DFT results

C16H8Te3 [P212121] was studied in r2SCAN+rVV10 (remark: doubtful), where its hole effective mass (harmonic mean over directions) equals 2.455 m0.
CoNiCu [P4mm] was studied in DFT-r2SCAN, where its density of states within about 0.2 eV of the Fermi energy equals 0.850 states/eV per atom, its spin polarisation of the electronic states near the Fermi level equals -66.38 % and its maximum local spin moment equals 1.961 Bohr magnetons.
V5Ge3C [P63/mcm] was studied in DFT-r2SCAN, where its per-atom electron population of the occupied V(3d) states equals 4.0, its V 3d-band center vs. EF (occupied states) equals -2.29 eV, its per-atom electron population of the occupied Ge(4s) states equals 1.4, its Ge 4s-band center vs. EF (occupied states) equals -9.72 eV, its per-atom electron population of the occupied Ge(4p) states equals 3.1 and its Ge 4p-band center vs. EF (occupied states) equals -3.92 eV.
LiRu2Ga3 [Cmmm] was studied in DFT-r2SCAN, where its L* value equals 75, its CIE a* equals -2, its yellowness (b*) equals 8 and its C*ab equals 9.